NiMnNdGe2 [P42/mmc] by r2SCAN meta-GGA (remark: 4f moments left out) → net moment per formula unit 0.00 μB
GaAuBr4 [C2221] by r2SCAN meta-GGA → net moment per formula unit 0.00 μB